1. CaYAl (space group P63/mmc): r2SCAN meta-GGA EFG tensor eigenvalue V<sub>zz</sub> for Al 0.66 ×10²¹ V/m², asymmetry parameter of the electric field gradient at Al 0.00, unsigned quadrupole coupling constant (QCC) of Al 2.35 MHz, highest Al NQR frequency 0.705 MHz